When rhombohedral TiW₃C₄ [R3m] (species: O2) is calculated with r2SCAN, the energy released on O₂ uptake is 7.89 eV per molecule and the first-step O₂ uptake by mass is 4.9 %.